Computed values

| formula | space group | case | theory | relative energy vs. the R3m ordering with 14% heteroatomic pairs [meV/atom] |
|---|---|---|---|---|
| InGaAl3Sb5 | #160 | ordered R3m structure with 29% unlike-atom pairs | PET-MAD-S 1.6 (machine-learned potential) | -0.233 |